Formula, Space group, Theory, Volume of the unit cell [Å³], Number of formula units Z
Re-Pt compound RePt₃, I4/mmm, PBEsol, 117.9, 2